Simulation summary

formula	space group	method	result
CsLiMnSe₂	I-4m2	r²SCAN+rVV10	unit cell volume (Z = 2) 262.6 Å³
Mg2Zn3SeSTe3	C2221	PBEsol	unit cell volume (40 atoms) 1067 Å³
Pt₃TlB₂	P6/mmm	PBEsol	unit cell volume (Z = 1) 87.06 Å³; volume per atom 14.51 Å³
HfAg₅	P-62m	r2SCAN	unit cell volume 106.5 Å³; number of formula units Z 1
WAl₁₂	Im-3	PBEsol	unit cell volume 429.7 Å³; number of formula units Z 2; volume per atom 16.53 Å³
CaAuSb	P6₃mc	r2SCAN	unit cell volume 150.8 Å³; number of formula units Z 2; volume per atom 25.13 Å³
MgZn₄O₅	R3m	PBE	unit cell volume (hexagonal axes) 370.5 Å³; number of formula units Z 3
AlTi₃N₄	Pm-3m	r2SCAN	unit cell volume 74.16 Å³; number of atoms in the cell 8